Simulation summary

ZrSnSe4 in Pmn21, sheet, 2 layers by HSE06+D3(BJ) (remark: doubtful) → calculated band gap 0.4 eV
InRh5Sc4 in P4/mmm, tetragonal by hybrid DFT (HSE06) → calculated band gap 0.0 eV